ScCu₃Ba₄O₈ (I4/mmm, No. 139) / r2SCANh / volume of the unit cell (Z = 2) 506.9 Å³
Ta7S12 (C2/m) / r2SCAN+rVV10 / volume of the unit cell 704.9 Å³ / number of atoms in the cell 38